Calculated properties

Pb2CdUO8 (Pmmm) by r²SCAN (remark: no self-trapped carrier was found) => energy gain on self-trapping of an excess electron 0.00 eV
CaHf4O9 (I-4) by r²SCAN => energy gain on self-trapping of an excess electron 0.46 eV, electron polaron level below the CBM 1.49 eV, depth of the self-trapped electron level on Hf 1.49 eV
Bi2MoO6 (Pca21) by r²SCAN => energy gain on self-trapping of an excess electron 0.37 eV, electron polaron level below the CBM 0.91 eV
anatase (titanium dioxide) by r²SCAN (remark: no self-trapped carrier was found) => energy gain on self-trapping of an excess electron 0.00 eV
CaNb2O6 (Pbcn) by r²SCAN => energy gain on self-trapping of an excess electron 0.59 eV, electron polaron level below the CBM 1.47 eV, electron self-trapping energy at a metal or metalloid site 0.59 eV